Sr₆In₂O (Fm-3m, no. 225), -1% uniaxial strain along [111] by HSE06 hybrid DFT => calculated band gap 0.0 eV
Li₈YO₆ (R-3, no. 148) by r2SCAN meta-GGA => calculated whole band gap of the insulating spin 6.35 eV
K₃Na₃MgBr₈ (R-3m, no. 166) by r2SCAN+rVV10 shifted to the HSE06 gap => onset of direct absorption at 1 per μm 5.45 eV, calculated onset above band gap 0.02 eV, onset of direct absorption at 10 per μm 6.29 eV, direct absorption at 589 nm 0.00 per μm, efficiency of an ideal solar cell 0.5 μm thick by direct absorption 0.0 %
AsSeS (C2/m), electrons by HSE06 + spin-orbit coupling => highest power factor over relaxation time (with a coefficient of at least 100 microvolt per K, 300 K) 5.1 ×10¹⁰ W/(m K² s), highest power factor over relaxation time (with a coefficient of at least 100 microvolt per K, 600 K) 17 ×10¹⁰ W/(m K² s), highest power factor over relaxation time (with a coefficient of at least 100 microvolt per K, 900 K) 40 ×10¹⁰ W/(m K² s)
Fm-3m Rh2P(110) on Pm-3m MgAg(110) by r2SCAN+rVV10 => work of separation 2.55 J/m², shortest distance across 2.53 Å, contact potential 0.75 eV
Ta₄SiSb₂ (I4/mcm, no. 140) by r2SCAN meta-GGA => field gradient Vzz (Ta) 12.6 ×10²¹ V/m², field gradient's asymmetry (Ta) 0.69, quadrupole coupling size (Ta) 965 MHz, highest NQR line (Ta) 196 MHz, field gradient Vzz (Si) 2.69 ×10²¹ V/m², field gradient's asymmetry (Si) 0.00
EuCuTeO6 (P-31c), at 300 K by r2SCAN meta-GGA => lattice thermal conductivity (a) 9.7 W/(m K), lattice thermal conductivity (b) 9.7 W/(m K), lattice thermal conductivity (c) 8.3 W/(m K)
Al₄C₂SeS (I-4, no. 82), F at the Se position (F_Se) by r2SCAN with HSE06 band edges => transition level above valence band (+1/0) 2.24 eV, transition level below conduction band (+1/0) 0.04 eV
BaSrYSbO₆ (F-43m, no. 216) by HSE06 hybrid DFT => calculated band gap 5.6 eV
Hf₂S (dihafnium sulfide) (P6₃/mmc, no. 194) by r2SCAN meta-GGA => electron phonon coupling lambda 0.30, three lowest branches share of lambda 32 %, superconducting temperature 0.00 K, superconducting temperature anisotropic 0.00 K, Sommerfeld coefficient with phonon enhancement 3.6 mJ/(K² mol of formula units), states of both spins at Fermi level 0.39 per eV per atom
Cs₃AcAs₂O₆ (P-3m1, no. 164) by r2SCAN meta-GGA => energy above hull 0.0 meV/atom, cohesive energy 4.52 eV/atom, density 5.32 g/cm³, formation energy with spin-orbit coupling -2.155 eV/atom
MnTiVSe₄ (Cm, no. 8) by r2SCAN meta-GGA => hole mass (along b) 1.6 m_e, hole mass (at 6° from c) 4.2 m_e, hole mass (at 6° from the normal to the bc plane) 5.9 m_e
RbLuO₂(10-14)/Ho₂O₂Se(0001) by r2SCAN+rVV10 with HSE06 band edges (remark: 4f levels left out) => valence offset (film less substrate) -1.93 eV, conduction offset (film less substrate) 0.277 eV
Mg₆AgSn (P4/mmm, no. 123) by r2SCAN meta-GGA => reflectance (450 nm) 76 %, reflectance (550 nm) 76 %, reflectance (633 nm) 78 %, reflectance (650 nm) 79 %
YCo₄Ga₈ (I4/mmm, no. 139), neutral Ga monovacancy (V_Ga) (14-fold site), 26-atom cell, from the pure elements by DFT (PBEsol) => defect formation energy 1.2 eV
Pb₇SnTe₈ (Fm-3m, no. 225) by r2SCAN + spin-orbit coupling (remark: The undoped crystal's own electrons and holes change the coefficient by 10 μV/K or more up to 10¹⁹ per cm³ at 300 K, up to 10¹⁹ at 600 K and up to 10²⁰ at 900 K, and the second set's often at heavier doping and lower temperature too. Those values, of which some even have their sign reversed, hang on the overlap, and on giving electrons and holes the same relaxation time. r2SCAN can close a real gap. HSE06 gives these bands no gap) => undoped Seebeck coefficient with scattering by density of states (600 K) -35 μV/K, undoped Seebeck coefficient with scattering by density of states (900 K) -41 μV/K
CoTaO₃ (R-3, no. 148) by r2SCAN+rVV10 (remark: doubtful) => mean electron mass 2.13 m_e
Tm(10-10) grown on NbSb₂(20-1) by r2SCAN+rVV10 => work of separation 2.63 J/m², shortest distance across 2.84 Å, contact potential -1.23 eV
MgAgAl₃ (P2₁/m, no. 11) by r2SCAN meta-GGA => electrons per atom (filled shells, Ag 4d) 9.7, band centre from the Fermi level (filled shells, Ag 4d) -6.32 eV, electrons per atom (filled shells, Al 3p) 2.4, band centre from the Fermi level (filled shells, Al 3p) -3.95 eV
YOBr (P4/nmm) by r2SCAN+U ΔSCF, scaled to measurement => estimated energy of Ce³⁺'s lowest 4f-5d absorption 3.42 eV
SiO₂(100) [I-42d] grown on ScF₃(110) by r2SCAN+rVV10 => shortest distance across 1.62 Å
La3Ir2 (P-3m1) by r2SCAN meta-GGA => states at the Fermi level 0.68 per eV per atom
Y₄Pd₃Pt (Pm, no. 6) by r2SCAN meta-GGA => elastic constant (C46) -0.1 GPa
HfZr₂ (Cmcm, no. 63) by r2SCAN meta-GGA => absorption of a small sphere in water (400 to 700 nm) 11 μm²/μm³, absorption of a small sphere in water (700 to 1350 nm) 3.9 μm²/μm³
Mg₂SiO₄ (magnesium orthosilicate) (P-3m1, no. 164), P at the Si position (P_Si) by DD-RSH-CAM => transition level above valence band (+1/-1) 7.57 eV, transition level below conduction band (+1/-1) 1.54 eV
YRh₃In₂ (P-3m1, no. 164) by r2SCAN meta-GGA => resistivity times mean free path along worst axis 52.7 ×10⁻¹⁶ Ω m²
Ca4Cu3Ge (Pmm2) by r2SCAN meta-GGA => width of hyperbolic range 0.00 eV, mean interband ε2 from 800 to 2500 nm 27
FeF₂(101) grown on SnS(100) by r2SCAN+rVV10 => work of separation 0.35 J/m², shortest distance across 2.78 Å, interface dipole 0.05 eV
Y₂ZrGa₉ (P4/mmm, no. 123) by r2SCAN meta-GGA => electrons per atom (filled shells, Y 4d) 2.5, band centre from the Fermi level (filled shells, Y 4d) -2.78 eV, electrons per atom (filled shells, Zr 4d) 3.2, band centre from the Fermi level (filled shells, Zr 4d) -2.65 eV, electrons per atom (filled shells, Ga 4s) 1.1, band centre from the Fermi level (filled shells, Ga 4s) -6.27 eV
PuAl₃ (Pm-3m, no. 221), +4.5% biaxial strain in the (001) plane by WC => net moment 0.0 μB/atom
CsAg₂SnCl₈ (P-1, no. 2) by r2SCAN+rVV10 => nearest neighbours (Sn–Cl) 2.43 Å, nearest neighbours (Ag–Cl) 2.45 Å, nearest neighbours (Cs–Cl) 3.49 Å
PTeCl₉ (Ima2, no. 46) by r2SCAN+rVV10 => elastic constant (C11) 23.7 GPa, elastic constant (C12) 9.3 GPa, elastic constant (C13) 8.2 GPa, elastic constant (C22) 20.7 GPa, elastic constant (C23) 11.2 GPa, elastic constant (C33) 21.5 GPa